* a-As0.49Se0.51: HSE06 (remark: a learned potential made the glass) computed band gap excluding tail states 2.057 eV
* zinc-blende AlSb(100)/defect chalcopyrite ZnIn2Te4(100) interface: r2SCAN+rVV10 with HSE06 band edges valence band offset of AlSb with respect to ZnIn2Te4 0.0423 eV, conduction band offset of AlSb with respect to ZnIn2Te4 0.150 eV
* sulvanite-type copper vanadium selenide: r2SCAN maximum thickness-shear electromechanical coupling coefficient k² 1.1 %, highest e_31,f under substrate clamping 0.16 C/m2, maximum energy harvesting figure of merit 0.4 GPa
* MgZrCl6 [P-31c, #163]: r2SCAN+rVV10 298 K rms displacement ⟨u_c²⟩^(1/2) of magnesium atoms 0.162 angstrom, square root of the mean-square displacement (MSD) of Mg along an axis normal to c at 298 K 0.142 angstrom, 298 K rms displacement ⟨u_c²⟩^(1/2) of zirconium atoms 0.144 angstrom, square root of the mean-square displacement (MSD) of Zr along an axis normal to c at 298 K 0.132 angstrom, 298 K rms displacement ⟨u_c²⟩^(1/2) of chlorine atoms 0.154 angstrom, square root of the mean-square displacement (MSD) of Cl along an axis normal to c at 298 K 0.157 angstrom